{"formula": "TbAs3Se6", "sg": "P2_1/m", "xc": "r2SCAN+rVV10", "unit cell volume [Å³]": 497.0, "number of atoms in the cell": 20}
{"formula": "Na4Al3Ti3O12Cl", "sg": "P-43n", "xc": "r2SCAN", "unit cell volume (Z = 2) [Å³]": 777.9, "volume per atom [Å³]": 16.91}
{"formula": "HfTiCN", "sg": "P4/mmm", "xc": "PET-OMAD-S (machine-learned potential)", "unit cell volume (Z = 1) [Å³]": 42.97}
{"formula": "Sb8Te9", "sg": "R-3m", "xc": "PBE+D3(BJ)", "unit cell volume (hexagonal axes, Z = 3) [Å³]": 1595}
{"formula": "Bi2InSbTe6", "sg": "Pm", "xc": "PET-OMat-S+D3(BJ) (machine-learned potential)", "unit cell volume [Å³]": 320.6, "number of formula units Z": 1}
{"formula": "Cd3ZnSSe3", "sg": "Cm", "xc": "Stillinger-Weber (force field)", "unit cell volume [Å³]": 409.6, "number of atoms in the cell": 16}
{"formula": "La2Ag5Al3", "sg": "P-4m2", "xc": "r2SCAN", "unit cell volume (Z = 1) [Å³]": 218.3}
{"formula": "HfSiF8", "sg": "Pca21", "xc": "r2SCAN+rVV10", "unit cell volume [Å³]": 1008, "number of formula units Z": 8}
{"formula": "lithium iron orthosilicate", "sg": "Pmn2_1", "xc": "r2SCAN+U", "unit cell volume [Å³]": 164.2, "number of formula units Z": 2}
{"formula": "B82-Zr2Al", "sg": "P63/mmc", "xc": "PBEsol", "unit cell volume (Z = 2) [Å³]": 119.9, "volume per atom [Å³]": 19.99}
{"formula": "LiGaTiS4", "sg": "I-4", "xc": "r2SCAN", "unit cell volume [Å³]": 317.7, "number of atoms in the cell": 14}
{"formula": "Bi2AlRhO6", "sg": "R3", "xc": "HSE06", "unit cell volume (hexagonal axes, Z = 3) [Å³]": 352.2}
{"formula": "Sb2As2Se3Te3", "sg": "R3m", "xc": "rev-vdW-DF2", "unit cell volume (hexagonal axes) [Å³]": 828.6, "number of atoms in the cell": 30}
{"formula": "LiWN2H3", "sg": "P-6m2", "xc": "vdW-DF3-opt2", "unit cell volume [Å³]": 63.84, "number of atoms in the cell": 7}
{"formula": "CoPd7", "sg": "Fm-3m", "xc": "EAM (force field)", "unit cell volume [Å³]": 459.0, "number of atoms in the cell": 32}
{"formula": "calcite-type ferrous carbonate", "xc": "MS2", "unit cell volume (hexagonal axes) [Å³]": 249.3, "number of atoms in the cell": 30}